YScNi in P21/m by r²SCAN => mean net atomic charge of Y from Bader analysis 1.34 e, mean net atomic charge of Sc from Bader analysis 1.24 e, mean net atomic charge of Ni from Bader analysis -2.58 e
dimolybdenum nitride in Pbcn, No. 60 by r²SCAN => mean net atomic charge of Mo from Bader analysis 0.77 e, mean net atomic charge of N from Bader analysis -1.54 e
NiAuZn2 in I4/mmm, No. 139 by r²SCAN => mean net atomic charge of Ni from Bader analysis -0.03 e, mean net atomic charge of Au from Bader analysis -0.82 e, mean net atomic charge of Zn from Bader analysis 0.42 e
C8H6CrO4 in P-1, No. 2 by r2SCAN+rVV10 => mean net atomic charge of Cr from Bader analysis 1.24 e, mean net atomic charge of H from Bader analysis 0.09 e, mean net atomic charge of C from Bader analysis 0.39 e, mean net atomic charge of O from Bader analysis -1.22 e
CsSn4O8 in I4/m, No. 87 by r²SCAN => mean net atomic charge of Cs from Bader analysis 0.87 e, mean net atomic charge of Sn from Bader analysis 2.41 e, mean net atomic charge of O from Bader analysis -1.31 e
Sn3AsSCl in P21/m by r2SCAN+rVV10 => mean net atomic charge of Sn from Bader analysis 0.88 e, mean net atomic charge of As from Bader analysis -0.91 e, mean net atomic charge of S from Bader analysis -1.02 e, mean net atomic charge of Cl from Bader analysis -0.72 e
Y3PdGa3Ge2 in P-62m, No. 189 by r²SCAN => mean net atomic charge of Y from Bader analysis 1.61 e, mean net atomic charge of Pd from Bader analysis -1.20 e, mean net atomic charge of Ga from Bader analysis -0.20 e, mean net atomic charge of Ge from Bader analysis -1.51 e
Na2Al2O(BO3)2 in Cc, No. 9 by r²SCAN => mean net atomic charge of Na from Bader analysis 0.90 e, mean net atomic charge of Al from Bader analysis 2.57 e, mean net atomic charge of B from Bader analysis 2.43 e, mean net atomic charge of O from Bader analysis -1.68 e